First-principles data

perovskite strontium hafnium sulfide (Pnma, #62) by r²SCAN -> magnetic moment 0.00 μB per formula unit
VFe (R-3m, #166) by PBEsol (remark: another spin order may be lower) -> total magnetic moment 0.78 μB per formula unit
Zn₄Sn₃MoP₁₆O₄₈ (P1, #1) by PBE0 (remark: the magnetic order is undecided) -> net magnetic moment 4.00 μB/formula unit
SrCaU₂O₈ (P2/m, #10) by r²SCAN -> magnetic moment 0.00 μB per formula unit
Sr₂NiTeO₆ (P4/mcc, #124) by r²SCAN (remark: not the ground state) -> M_tot per f.u. 1.88 μ_B
Rb₆SeI (Amm2, #38) by r²SCAN -> magnetic moment per formula unit 0.00 μB
Fe₃PdC (Pm-3m, #221) by HSE12 -> total spin moment per formula unit 10.09 μB
Ca₃Ge₃Te₂S₄ (P-3m1, #164) by r²SCAN -> total spin moment per formula unit 0.00 μB
GdGaH (Cmcm) by r²SCAN -> magnetic moment 0.00 μB/formula unit
CaCoRu₂B₂ (Cmmm, #65) by PBE -> magnetic moment 0.00 μB/formula unit
NiMn3O8·4H2O (P-1) by r2SCAN+rVV10 -> magnetic moment 0.00 μB/formula unit
Cu₂CoSnSe₄ (copper cobalt tin selenide) (I-42m, #121) by PBEsol (remark: other calculations of this phase find no net moment) -> magnetic moment 2.45 μB/formula unit